Simulation summary

Task: estimate the BLYP result for TiMoCN [R3m, no. 160].
Answer: unit cell volume (hexagonal axes) 125.6 Å³ and number of formula units Z 3

Q: What does DFT (r2SCAN) give for RuCo3PtSi10 [Imm2, no. 44]?
A: The unit cell volume (30 atoms) is 408.0 Å³.

Q: What does DFT (PBEsol) give for Hf5Ni3 [P4/mmm]?
A: The unit cell volume (8 atoms) is 135.7 Å³ and the volume per atom is 16.96 Å³.

Task: estimate the DFT (PBEsol) result for AlIn3P4 [Cm, no. 8].
Answer: unit cell volume 383.8 Å³ and number of atoms in the cell 16

Q: What does DFT (r2SCAN) give for LaPt5Al2 [I4/mmm, no. 139]?
A: The unit cell volume (Z = 2) is 266.2 Å³.

Q: What does DFT (PBEsol) give for Mg3CdHf4Pt6 [Pm, no. 6]?
A: The unit cell volume is 256.7 Å³, the number of formula units Z is 1 and the volume per atom is 18.34 Å³.

Task: estimate the DFT (PBEsol) result for ZnLaScO4 [I4mm, no. 107].
Answer: unit cell volume 174.7 Å³ and number of formula units Z 2

Task: estimate the DFT (r2SCAN) result for pentavanadium octasulfide [C2/m, no. 12].
Answer: unit cell volume 451.9 Å³, number of formula units Z 2 and volume per atom 17.38 Å³

Task: estimate the HSE06+D3(BJ) result for C12H16Cl2AgN4O2 [P-1, no. 2].
Answer: unit cell volume 376.1 Å³ and number of atoms in the cell 37

Task: estimate the GFN1-xTB (tight binding) result for diamond cubic Si [Fd-3m].
Answer: unit cell volume (8 atoms) 175.9 Å³

Q: What does r2SCANh give for TlMg11Se4S8 [P1, no. 1]?
A: The unit cell volume (48 atoms) is 1174 Å³.

Q: What does BEEF-vdW give for BeMgSn2As4 [I-42m, no. 121]?
A: The unit cell volume (16 atoms) is 413.1 Å³ and the volume per atom is 25.82 Å³.

Q: What does DFT (PBEsol) give for Bi2CrInO6 [R3, no. 146]?
A: The unit cell volume (hexagonal axes) is 389.1 Å³ and the number of atoms in the cell is 30.

Task: estimate the DFT (r2SCAN) result for RuCo2NiSi8 [Cmmm, no. 65].
Answer: unit cell volume (24 atoms) 318.7 Å³

Task: estimate the r2SCAN+rVV10 result for HfSn2Se4 [R-3m, no. 166].
Answer: unit cell volume (hexagonal axes, Z = 3) 593.0 Å³ and volume per atom 28.24 Å³

Q: What does DFT (r2SCAN) give for Ta5Ge3 [I4/mcm, no. 140]?
A: The unit cell volume (Z = 4) is 527.0 Å³ and the volume per atom is 16.47 Å³.

Q: What does hybrid DFT (HSE06) give for LiCuO2 [C2/m, no. 12]?
A: The unit cell volume is 74.96 Å³ and the number of atoms in the cell is 8.

Task: estimate the r2SCAN+rVV10 result for Mg2In2Bi [P-1, no. 2].
Answer: unit cell volume 124.5 Å³ and number of atoms in the cell 5

Q: What does AM05 give for RbKCu2H4 [F-43m, no. 216]?
A: The unit cell volume is 453.6 Å³, the number of atoms in the cell is 32 and the volume per atom is 14.17 Å³.

Task: estimate the DFT (r2SCAN) result for CaBe3O4 [Pmn21, no. 31].
Answer: unit cell volume (Z = 4) 305.3 Å³

Task: estimate the MACE-MPA-0 (machine-learned potential) result for B33 ZrNi [Cmcm, no. 63].
Answer: unit cell volume 134.7 Å³ and number of formula units Z 4

Q: What does r2SCAN+rVV10 give for GaGeF7 [P42/mmc, no. 131]?
A: The unit cell volume (18 atoms) is 280.1 Å³.

Q: What does r2SCAN+D3(BJ) give for MgAgAs [P4/nmm, no. 129]?
A: The unit cell volume is 111.1 Å³ and the number of formula units Z is 2.

Task: estimate the r2SCAN+rVV10 result for Au2HgAs2 [Cmcm].
Answer: unit cell volume 481.4 Å³ and number of formula units Z 4